Simulation summary

## orthorhombic Zn3S2Se (Imm2, orthorhombic)
DFT-PBEsol results
unit-cell volume (12 atoms): 242.9 Å³

## monoclinic LaSb3S6 (Pc, monoclinic)
r2SCAN+D4 results
unit-cell volume: 502.2 Å³
number of formula units Z: 2
volume per atom: 25.11 Å³